Simulation summary

Compound	Symmetry	Theory	Result
Ba3MgO4	Pmmm	mBEEF	unit cell volume (8 atoms) 148.8 Å³; volume per atom 18.60 Å³
HfN2OZr	I4mm, No. 107	PET-OMAD-S (machine-learned potential)	unit cell volume 172.5 Å³; number of formula units Z 2
MoTa	Pm-3m, No. 221	PBEsol	volume of the conventional unit cell (Z = 1) 32.68 Å³
Mg3Zn3Se5O	R32	MACE-MPA-0+D3(BJ) (machine-learned potential)	cell volume V (hexagonal axes) 759.6 Å³; number of formula units Z 3
Hf3N6VZr2	P3m1, No. 156	SOGGA11	conventional cell volume 134.6 Å³; number of atoms in the cell 12; volume per atom 11.22 Å³
PtAl3	Cmcm	r2SCAN	unit-cell volume (Z = 4) 260.8 Å³
Cd3ZnO4	R3m	MACE-MPA-0 (machine-learned potential)	unit cell volume (hexagonal axes) 379.1 Å³; number of formula units Z 3
AlGaNi2	P4/mmm, No. 123	PBE	cell volume 49.06 Å³; number of formula units Z 1
gray tin (Sn)	-	LDA	conventional cell volume 263.7 Å³; number of atoms in the cell 8; volume per atom 32.96 Å³
Sr2PbO4	I4/mmm	PBEsol	unit-cell volume 226.1 Å³; number of atoms in the cell 14
Ag2Au2Ti5Zr3	Imm2, No. 44	PET-OMat-S (machine-learned potential)	volume of the conventional unit cell 453.7 Å³; number of formula units Z 2; volume per atom 18.90 Å³
Ga3InAs4	P3m1	MACE-MPA-0 (machine-learned potential)	conventional cell volume 202.0 Å³; number of atoms in the cell 8